{"compound": "AuRh₂Nb", "space_group": "#59", "method": "r²SCAN", "shortest Nb–Rh bond length [Å]": 2.72, "shortest Rh–Au bond length [Å]": 2.74}
{"compound": "Al₄Co", "space_group": "#65", "method": "r²SCAN", "shortest Co–Al bond length [Å]": 2.40}
{"compound": "U₂LaRb₃Se₆", "space_group": "#12", "method": "r2SCAN+rVV10", "shortest U–Se bond length [Å]": 2.97, "shortest La–Se bond length [Å]": 3.02, "shortest Rb–Se bond length [Å]": 3.41}
{"compound": "InPtBiO₆", "space_group": "#102", "method": "r²SCAN", "shortest Pt–O bond length [Å]": 2.00, "shortest Bi–O bond length [Å]": 2.13, "shortest In–O bond length [Å]": 2.13}
{"compound": "EuCa₂BaSb₂O", "space_group": "#107", "method": "r2SCAN+rVV10", "shortest Ca–O bond length [Å]": 2.40, "shortest Eu–O bond length [Å]": 2.49, "shortest Ba–O bond length [Å]": 3.24, "shortest Ca–Sb bond length [Å]": 3.28}
{"compound": "C₇H₁₅N₃O₅", "space_group": "#4", "method": "r2SCAN+rVV10", "shortest H–O bond length [Å]": 0.97, "shortest H–N bond length [Å]": 1.02, "shortest C–H bond length [Å]": 1.09, "shortest C–O bond length [Å]": 1.23}
{"compound": "CsCdAlCl6", "space_group": "P312", "method": "r2SCAN+rVV10", "shortest Al–Cl bond length [Å]": 2.34, "shortest Cd–Cl bond length [Å]": 2.62, "shortest Cs–Cl bond length [Å]": 3.42}
{"compound": "RuCs₂F₆", "space_group": "#139", "method": "r²SCAN", "shortest Ru–F bond length [Å]": 1.89, "shortest Cs–F bond length [Å]": 3.19}